Simulation summary

Formula & Space group & System & Functional & Remark & Result & expt. \\
\hline
BiGeSeTe$_2$ & No. 5 & +0.5% equibiaxial strain in (001) & HSE06+D3(BJ) & without LO-TO splitting & highest zone-center phonon frequency 312 cm⁻¹ & - \\
Ca$_2$SnO$_4$ (dicalcium stannate) & No. 55 & - & PBE0 & - & calculated least direct gap 5.33 eV; calculated band gap with spin-orbit coupling 5.27 eV; density 4.80 g/cm³; energy above competing phases -25 meV/atom & band gap 5.05 eV \\
AuRhS$_2$ & No. 166 & holes & r²SCAN + spin-orbit coupling & The undoped crystal's own electrons and holes change the coefficient by 10 μV/K or more up to 10¹⁸ per cm³ at 600 K and up to 10¹⁹ at 900 K, and the second set's often at heavier doping and lower temperature too. Those values, of which some even have their sign reversed, hang on the gap, and on giving electrons and holes the same relaxation time. r2SCAN usually makes a gap too narrow. HSE06 gives these bands a gap of 1.53 eV & highest power factor over relaxation time (300 K) 25 ×10¹⁰ W/(m K² s); highest power factor over relaxation time (600 K) 54 ×10¹⁰ W/(m K² s); highest power factor over relaxation time (900 K) 87 ×10¹⁰ W/(m K² s) & - \\
CuGePSe & R3m & neutral P-on-Se antisite, 28-atom cell, from the pure elements & optB88-vdW & doubtful: it includes the strain energy of another functional's geometry & formation energy 0.31 eV & - \\
normal spinel dimagnesium titanate & - & Ti self-interstitial & r²SCAN with HSE06 band edges & - & transition level above valence band (+4/+3) 2.75 eV; transition level below conduction band (+4/+3) 3.55 eV; transition level above valence band (+3/+2) 3.06 eV; transition level below conduction band (+3/+2) 3.24 eV; transition level above valence band (+2/+1) 4.46 eV; transition level below conduction band (+2/+1) 1.84 eV & - \\
Hf$_6$IrRu$_5$ & No. 71 & Ru-99 Mossbauer data & DFT (r2SCAN) & - & mean isomer shift against Ru metal -0.12 mm/s & - \\
LaPd$_3$/AlGaSb$_2$(001) & - & - & DFT (r2SCAN) & - & interface energy -0.63 J/m² & - \\
In$_2$SeTe$_3$Zn & No. 1 & - & r²SCAN+rVV10 & - & electrons per atom (filled shells, Zn 3d) 10; band centre from the valence band top (filled shells, Zn 3d) -6.81 eV; electrons per atom (filled shells, In 5s) 1.1; band centre from the valence band top (filled shells, In 5s) -5.99 eV; electrons per atom (filled shells, In 5p) 1.7; electrons per atom (filled shells, Te 5s) 1.8 & - \\
Sr$_{0.5}$Pb$_{0.5}$Ti$_{0.75}$Ge$_{0.25}$O$_3$/YGa$_x$In$_{1-x}$O$_3$ (x = 0.5) (substrate: KTaO$_3$(001)) & - & - & a dielectric-dependent hybrid + spin-orbit coupling & this method failed a lab check: barrier for electrons & electron barrier from the first layer into the second 1.569 eV & - \\
monoclinic praseodymium scandium borate & - & T = 300 K & DFT (r2SCAN) & - & lattice thermal conductivity within one 100 nm grain (a) 2.8 W/(m K); lattice thermal conductivity within one 100 nm grain (b) 3.3 W/(m K); lattice thermal conductivity within one 100 nm grain (c) 2.2 W/(m K) & - \\
AlGaP$_2$ & No. 115 & - & DFT (r2SCAN) & without LO-TO splitting & highest zone-center phonon frequency 438 cm⁻¹ & - \\
NbSe$_6$Te$_2$W$_3$ & No. 156 & neutral W-on-Te antisite (site 2 of 2), 36-atom supercell, referenced to the pure elements & hybrid DFT (HSE06) & doubtful: it includes the strain energy of another functional's geometry & formation energy 4.35 eV & - \\
Cu$_2$In$_2$NiPdTi$_2$ & No. 115 & - & DFT (r2SCAN) & - & formation energy -0.34 eV per atom & - \\
Ni$_3$Zn$_2$ & No. 166 & - & DFT (r2SCAN) & - & width of hyperbolic range 0.00 eV; mean interband ε2 from 800 to 2500 nm 31 & - \\
SrSiO3 & P-1 & N on O's site, site 2i at 0.44 0.69 0.86 & r²SCAN with HSE06 band edges & - & emission width at 300 K (electron capture at charge 0) 0.82 eV & - \\
BiBrCaS$_2$(010) & No. 12 & 4.0 Å slab & DFT (r2SCAN) & - & surface electron affinity 3.57 eV & - \\